{"compound": "Ca3MnTa3N8", "space_group": "R-3m", "method": "r²SCAN", "mean Bader basin volume (Ca) [Å³]": 11.5, "mean Bader basin volume (Mn) [Å³]": 7.9, "mean Bader basin volume (Ta) [Å³]": 10.1, "mean Bader basin volume (N) [Å³]": 14.1}
{"compound": "ZnInAlTe4", "space_group": "I-4", "method": "r²SCAN+rVV10", "mean Bader basin volume (Zn) [Å³]": 17.2, "mean Bader basin volume (In) [Å³]": 24.1, "mean Bader basin volume (Al) [Å³]": 8.6, "mean Bader basin volume (Te) [Å³]": 43.2}
{"compound": "PuB6", "space_group": "Pm-3m, no. 221", "method": "r²SCAN", "mean Bader basin volume (Pu) [Å³]": 19.7, "mean Bader basin volume (B) [Å³]": 8.3}
{"compound": "MoGdN3", "space_group": "C2/c, no. 15", "method": "r²SCAN", "mean Bader basin volume (Gd) [Å³]": 15.3, "mean Bader basin volume (Mo) [Å³]": 11.8, "mean Bader basin volume (N) [Å³]": 16.0}